{"compound": "Ca2MnS3", "space_group": "Pnma, #62", "method": "r²SCAN", "largest spin moment within a sphere [μB]": 4.05, "best other order less best altermagnet [meV per magnetic atom]": -73}
{"compound": "YMnF7", "space_group": "P21/c", "method": "r2SCAN+U", "largest spin moment within a sphere [μB]": 2.47, "best other order less best altermagnet [meV per magnetic atom]": -0.4}
{"compound": "Sc2CrB6", "space_group": "Pbam, #55", "method": "r²SCAN", "largest spin moment within a sphere [μB]": 1.59, "best other order less best altermagnet [meV per magnetic atom]": -36}
{"compound": "SrWF6", "space_group": "P-1, #2", "method": "r2SCAN+U", "largest spin moment within a sphere [μB]": 0.92}
{"compound": "MgPtIrO6", "space_group": "P-31c, #163", "method": "r²SCAN", "largest spin moment within a sphere [μB]": 0.99}
{"compound": "Ag2CrTe4", "space_group": "Imma, #74", "method": "r2SCAN+rVV10", "largest spin moment within a sphere [μB]": 2.99, "best other order less best altermagnet [meV per magnetic atom]": -44}
{"compound": "TiOBr", "space_group": "Pmmn", "method": "r2SCAN+U+rVV10", "largest spin moment within a sphere [μB]": 0.68}
{"compound": "Cr2Pd8As", "space_group": "Immm, #71", "method": "r²SCAN", "largest spin moment within a sphere [μB]": 3.43}
{"compound": "NaEuP2O7", "space_group": "P21/c", "method": "r²SCAN", "largest spin moment within a sphere [μB]": 5.98, "best other order less best altermagnet [meV per magnetic atom]": -0.5}
{"compound": "Fe11O12", "space_group": "P-1", "method": "r2SCAN+U", "largest spin moment within a sphere [μB]": 3.88}
{"compound": "Zr2FeIr", "space_group": "P4/mmm, #123", "method": "r²SCAN", "largest spin moment within a sphere [μB]": 1.90}
{"compound": "Cs2Cu3CoF12", "space_group": "P1", "method": "r2SCAN+U", "largest spin moment within a sphere [μB]": 3.07}
{"compound": "Ca3Y5", "space_group": "P4/mmm, #123", "method": "r²SCAN", "largest spin moment within a sphere [μB]": 0.55}
{"compound": "ZnCo3(P2O7)2", "space_group": "P21/c, #14", "method": "r2SCAN+U", "largest spin moment within a sphere [μB]": 2.62, "mean spin splitting in the top 1 eV of filled states [eV]": 0.013, "mean spin splitting in the bottom 1 eV of empty states [eV]": 0.007, "best other order less best altermagnet [meV per magnetic atom]": 0.6}
{"compound": "Ti2Pt3Zn", "space_group": "C2/m", "method": "r²SCAN", "largest spin moment within a sphere [μB]": 0.75}
{"compound": "Mn2TiS4", "space_group": "C2/m", "method": "r²SCAN", "largest spin moment within a sphere [μB]": 4.06}